First-principles data

Task: estimate the DD-r2SCANH result for GaSrNaF6 [P312, no. 149].
Answer: calculated Eg 12.59 eV

Q: What does HSE12 give for the (11-20) surface of CaZnGe [P63/mmc] (4.2 Å film)?
A: The VBM depth below vacuum is 3.37 eV.

Task: estimate the r2SCAN+rVV10 result for the MoBiO4Cl(001) surface [C2/m, no. 12].
Answer: E_vac − E_VBM (semilocal DFT) 8.21 eV and surface electron affinity Eea calculated with a semilocal XC functional 6.72 eV

Q: What does r2SCAN give for Nb4GaB [P4/mcc]?
A: The bulk elastic modulus is 197 GPa.

Q: What does HSE06+SOC give for holes in Ba2ZrSnO6 [Fm-3m]?
A: The S at carrier concentration 1e+18 cm⁻³ and T = 600 K is 806 μV K⁻¹, the S at carrier concentration 1e+19 cm⁻³ and T = 600 K is 608 μV K⁻¹, the S at carrier concentration 1e+20 cm⁻³ and T = 600 K is 410 μV K⁻¹ and the S at carrier concentration 1e+21 cm⁻³ and T = 600 K is 213 μV K⁻¹.

Q: What does r2SCAN give for Gd2Sn2O7 [Fd-3m]?
A: The vibrational contribution to the free energy at 50 K is 62 meV atom⁻¹, the vibrational contribution to the free energy at 100 K is 61 meV atom⁻¹, the vibrational contribution to the free energy at 200 K is 51 meV atom⁻¹, the vibrational contribution to the free energy at 298 K is 33 meV atom⁻¹, the vibrational contribution to the free energy at 600 K is -59 meV atom⁻¹ and the vibrational contribution to the free energy at 1000 K is -235 meV atom⁻¹.

Task: estimate the SevenNet-0 (machine-learned potential) result for a neutral interstitial nitrogen atom in CoMg [Fd-3m, no. 227] (supercell of 24 atoms, under magnesium-rich conditions).
Answer: formation energy E_f -0.92 eV

Task: estimate the r2SCAN+rVV10 result for a neutral Te interstitial in Pd2Te3 [P-3m1] (30-atom cell, Te-rich).
Answer: formation energy E_f 1.85 eV

Q: What does r2SCAN give for AlGa4Cu [I4/mcm, no. 140]?
A: The ΔEf is 0.00 eV atom⁻¹.

Q: What does PBEsol give for Re3N [P-6m2, no. 187]?
A: The lowest zone-centre optic mode frequency (negative when imaginary) is 126.3 1/cm.

Q: What does r2SCAN+rVV10 give for BiGa4Sb2Te [I-42m, no. 121]?
A: The ratio of absorption cross-section to particle volume for a small sphere suspended in water at wavelengths of 400 to 700 nm is 7.5 μm²/μm³ and the ratio of absorption cross-section to particle volume for a small sphere suspended in water at wavelengths of 700 to 1350 nm is 10 μm²/μm³.

Task: estimate the r2SCAN+rVV10 shifted to the HSE06 gap result for CdAg2SiSe4 [I-42m, no. 121].
Answer: long-wavelength refractive index 2.61, ε_inf 6.80, real refractive index (589 nm) 2.85, static electronic birefringence 0.044, Δn at 589 nm 0.208 and photon energy hν at the 1 per micron onset of direct absorption 1.51 eV

Task: estimate the r2SCAN+rVV10 with HSE06 band edges result for F-43m ZnTe(111)B on R-3c Al2O3(0001), fit 2.
Answer: valence band offset Ev(film) − Ev(substrate) 2.52 eV and conduction band offset Ec(film) − Ec(substrate) -3.64 eV

Q: What does HSE06 give for TcReS4 [P-1, no. 2]?
A: The calculated Eg is 1.55 eV.

Q: What does r2SCAN+rVV10 give for HfSiTe (hafnium silicon telluride) [P4/nmm, no. 129]?
A: The ratio of absorption cross-section to particle volume for a small sphere suspended in water at wavelengths of 400 to 700 nm is 10 μm²/μm³ and the ratio of absorption cross-section to particle volume for a small sphere suspended in water at wavelengths of 700 to 1350 nm is 8.8 μm²/μm³.

Task: estimate the r2SCAN+rVV10 result for F-43m GaP(110) on P-4m2 Ga2AsP(100) [zincblende (110)], fit 3 (remark: this method missed its lab check).
Answer: valence band offset Ev(film) − Ev(substrate) -0.30 eV and conduction band offset Ec(film) − Ec(substrate) 0.08 eV

Task: estimate the r2SCAN result for Hg4Rb3F12 [Im-3, no. 204] (remark: metallic, and in good metals electrons carry most of the heat).
Answer: bulk modulus divided by modulus of rigidity 3.37, P-wave velocity VP 3.66 km/s, transverse speed of sound 1.69 km/s, vm 1.90 km/s, θ_Debye 213 K and minimum phonon thermal conductivity 0.55 W/m-K

Q: What does r2SCAN+U give for Ba3MnTa2O9 (barium manganese tantalate) [P-3m1, no. 164]?
A: The ΔEf is -3.26 eV atom⁻¹.

Q: What does r2SCAN+rVV10 give for C14H14Cl2CuN2O [P21]?
A: The occupation n_2p per C atom is 2.8, the centre of gravity of the occupied C 2p states with respect to the top of the valence band is -5.17 eV, the occupation n_2p per O atom is 5.0, the centre of gravity of the occupied O 2p states with respect to the top of the valence band is -5.42 eV, the occupation n_3p per Cl atom is 5.6 and the centre of gravity of the occupied Cl 3p states with respect to the top of the valence band is -1.75 eV.

Q: What does r2SCAN give for Mg(ClO4)2·4H2O [C2/m, no. 12]?
A: The r²SCAN bandgap excluding SOC is 6.35 eV.

Q: What does r2SCAN+rVV10 give for NpNa2RbBr6 [R3, no. 146]?
A: The splitting between the top valence band and the next same-spin band is 0.09 eV and the magnitude of the VBM offset between spin channels is 1.98 eV.

Task: estimate the r2SCAN result for Y5Cu2 [C2/c].
Answer: calculated Eg 0.00 eV

Q: What does r2SCAN give for Nb2MnTe4 [C2/m, no. 12]?
A: The 11 component of the elastic stiffness tensor in Voigt notation is 98.8 GPa, the 12 component of the elastic stiffness tensor in Voigt notation is 36.0 GPa, the 13 component of the elastic stiffness tensor in Voigt notation is 26.9 GPa, the 22 component of the elastic stiffness tensor in Voigt notation is 99.5 GPa, the 23 component of the elastic stiffness tensor in Voigt notation is 46.4 GPa and the 33 component of the elastic stiffness tensor in Voigt notation is 131 GPa.

Task: estimate the r2SCAN result for AlZn2Ni [Pmmn, no. 59].
Answer: mean Bader effective charge QB of Ni -0.99 e, mean Bader effective charge QB of Zn -0.23 e and mean Bader effective charge QB of Al 1.45 e

Q: What does HSE06+SOC give for electrons in HfPN3 [C2/c]?
A: The S at carrier concentration 1e+18 cm⁻³ and T = 300 K is -612 μV K⁻¹, the S at carrier concentration 1e+19 cm⁻³ and T = 300 K is -414 μV K⁻¹, the S at carrier concentration 1e+20 cm⁻³ and T = 300 K is -222 μV K⁻¹ and the S at carrier concentration 1e+21 cm⁻³ and T = 300 K is -48 μV K⁻¹.

Q: What does r2SCAN give for AlBa2O3F [P4/nmm, no. 129]?
A: The 11 component of the elastic stiffness tensor in Voigt notation is 167 GPa, the 12 component of the elastic stiffness tensor in Voigt notation is 109 GPa, the 13 component of the elastic stiffness tensor in Voigt notation is 55.1 GPa, the 33 component of the elastic stiffness tensor in Voigt notation is 131 GPa, the 44 component of the elastic stiffness tensor in Voigt notation is 34.2 GPa and the 66 component of the elastic stiffness tensor in Voigt notation is 111 GPa.

Q: What does r2SCAN+rVV10 give for TaGaCl6 [R-3, no. 148]?
A: The cell volume per atom is 26.4 Å3/atom.

Q: What does r2SCAN give for β-rubidium silanide?
A: The hole eff. mass (directional harmonic avg.) is 1.071 m0.

Q: What does HSE06 give for OsV2 [P-3m1, no. 164]?
A: The lowest zone-centre optic mode frequency (negative when imaginary) is 172.7 1/cm.

Q: What does r2SCAN+SOC give for free holes in Zn2AgF5 [Cmcm, no. 63]?
A: The S at carrier concentration 1e+18 cm⁻³ and T = 900 K is 827 μV K⁻¹, the S at carrier concentration 1e+19 cm⁻³ and T = 900 K is 629 μV K⁻¹, the S at carrier concentration 1e+20 cm⁻³ and T = 900 K is 430 μV K⁻¹ and the S at carrier concentration 1e+21 cm⁻³ and T = 900 K is 228 μV K⁻¹.

Q: What does DD-RSH-CAM give for an aluminum dopant on a silicon site in SiO2 (silica) [I-42d, no. 122] (remark: further charges may be stable)?
A: The (0/1−) defect level above the top of the valence band is 4.19 eV and the (0/1−) defect level below the bottom of the conduction band is 7.07 eV.

Q: What does HSE06 give for AgPbPuCl6 [P42nm]?
A: The calculated direct gap Eg^dir is 3.52 eV.